Computed values

Q: What does r2SCAN+rVV10 give for C4H8ClN3O [P21/c]?
A: The conduction-band effective mass is 4.40 m_e.

Q: What does r2SCAN meta-GGA give for SrZnC2O6 [R-3]?
A: The conduction-band effective mass is 0.93 m_e.

Task: estimate the r2SCAN+rVV10 result for C10H8N2O6V2Zn [P-1].
Answer: conduction-band effective mass 13.00 m_e

Q: What does r2SCAN+rVV10 give for C8H2O4Br4 [C2/m]?
A: The conduction-band effective mass is 3.00 m_e.

Q: What does r2SCAN+rVV10 give for C10H10F6N2PPd [P-1]?
A: The conduction-band effective mass is 18.00 m_e.

Q: What does BEEF-vdW give for Rb3AsSe4 [I-43m]?
A: The conduction-band effective mass is 0.94 m_e.

Q: What does r2SCAN meta-GGA give for KSb2O4(PO4) [C2/c]?
A: The conduction-band effective mass is 0.51 m_e.

Task: estimate the mBJ result for K2PtS2 [Immm].
Answer: conduction-band effective mass 0.86 m_e

Task: estimate the r2SCAN meta-GGA result for Ba3Co(CN)3 [P63/m].
Answer: conduction-band effective mass 1.00 m_e

Task: estimate the WC result for BaSnV2O8 [P-3m1].
Answer: conduction-band effective mass 3.13 m_e

Q: What does DFT (PBEsol) give for FrCsAgScCl6 [F-43m] (remark: doubtful)?
A: The conduction-band effective mass is 6.26 m_e.

Q: What does BEEF-vdW give for ZrPt2Se5Te [Cm] (remark: doubtful)?
A: The conduction-band effective mass is 0.57 m_e.

Task: estimate the r2SCAN+rVV10 result for PaHTeS [R3m].
Answer: conduction-band effective mass 11.00 m_e

Task: estimate the DFT (PBEsol) result for Pb2H2O2ClBr [P3m1].
Answer: conduction-band effective mass 0.51 m_e

Q: What does r2SCAN meta-GGA give for KRhBeH6 [P312]?
A: The conduction-band effective mass is 0.81 m_e.

Q: What does rSCAN give for CuAlSTe [Cc]?
A: The conduction-band effective mass is 0.18 m_e.